{"formula": "lanthanum oxytelluride", "sg": "P-3m1", "xc": "TM", "unit cell volume (Z = 1) [Å³]": 111.3}
{"formula": "Mg4CuO5", "sg": "I4/mmm", "xc": "DFT-PBEsol", "unit cell volume (Z = 2) [Å³]": 186.4, "volume per atom [Å³]": 9.319}
{"formula": "Nb2Co2GaSb", "sg": "I-42d", "xc": "DFT-PBEsol", "unit cell volume [Å³]": 385.3, "number of atoms in the cell": 24, "volume per atom [Å³]": 16.06}
{"formula": "BaSrAl7Ge", "sg": "P4mm", "xc": "PET-OMat-S (machine-learned potential)", "unit cell volume [Å³]": 228.8, "number of formula units Z": 1}
{"formula": "geversite (platinum diantimonide)", "xc": "DFT-PBEsol", "unit cell volume (Z = 4) [Å³]": 269.7}
{"formula": "Tl2Ge2O7", "sg": "Imma", "xc": "DFT-r2SCAN", "unit cell volume (44 atoms) [Å³]": 491.5}
{"formula": "Ag2CuPO4", "sg": "P1", "xc": "DFT-PBEsol", "unit cell volume (8 atoms) [Å³]": 99.61}
{"formula": "Mg2ZrTiO6", "sg": "R3", "xc": "DFT-HSE06", "unit cell volume (hexagonal axes) [Å³]": 323.0, "number of formula units Z": 3}
{"formula": "VW3Pd2", "sg": "P4mm", "xc": "DFT-r2SCAN", "unit cell volume (6 atoms) [Å³]": 90.47}
{"formula": "Gd2CoAl3", "sg": "P6_3/mmc", "xc": "PBE+U", "unit cell volume [Å³]": 230.4, "number of formula units Z": 2}
{"formula": "dinickel silicide", "sg": "P-62m", "xc": "MACE-MPA-0 (machine-learned potential)", "unit cell volume (Z = 3) [Å³]": 99.08}
{"formula": "CaCd3Se2Te2", "sg": "P3m1", "xc": "PET-MAD-S 1.6+D3(BJ) (machine-learned potential)", "unit cell volume [Å³]": 265.6, "number of formula units Z": 1}
{"formula": "WMo3N8", "sg": "P-6m2", "xc": "DFT-r2SCAN", "unit cell volume (12 atoms) [Å³]": 113.5, "volume per atom [Å³]": 9.460}
{"formula": "RuNiGe", "sg": "P4/nmm", "xc": "DFT-HSE06", "unit cell volume (Z = 2) [Å³]": 78.52, "volume per atom [Å³]": 13.09}
{"formula": "ZnCoF6", "sg": "R-3", "xc": "DFT-HSE06", "unit cell volume (hexagonal axes, 24 atoms) [Å³]": 315.6}
{"formula": "MoIr", "sg": "P4/mmm", "xc": "PET-MAD-S 1.6 (machine-learned potential)", "unit cell volume [Å³]": 29.65, "number of formula units Z": 1}
{"formula": "C6H5O3N", "sg": "P2_1", "xc": "r2SCAN+rVV10", "unit cell volume (30 atoms) [Å³]": 273.6, "volume per atom [Å³]": 9.120}
{"formula": "Rb2ReBr6", "sg": "Fm-3m", "xc": "DFT-r2SCAN", "remark": "not the ground state", "unit cell volume [Å³]": 1185, "number of formula units Z": 4}
{"formula": "antifluorite beryllium carbide", "xc": "DFT-PBEsol", "unit cell volume (Z = 4) [Å³]": 80.26}
{"formula": "CuBeSe2", "sg": "I-42d", "xc": "DFT-PBEsol", "unit cell volume [Å³]": 292.0, "number of formula units Z": 4, "volume per atom [Å³]": 18.25}
{"formula": "SrAuP", "sg": "Cmcm", "xc": "DFT-PBEsol", "unit cell volume (12 atoms) [Å³]": 269.4, "volume per atom [Å³]": 22.45}
{"formula": "CuAl5", "sg": "P-3m1", "xc": "DFT-r2SCAN", "unit cell volume (Z = 1) [Å³]": 90.67}
{"formula": "Ti2MoTc2Co", "sg": "P-3m1", "xc": "DFT-r2SCAN", "unit cell volume (Z = 1) [Å³]": 86.16, "volume per atom [Å³]": 14.36}
{"formula": "2H-LiNbS2", "sg": "P6_3/mmc", "xc": "DFT-r2SCAN", "unit cell volume (8 atoms) [Å³]": 126.8}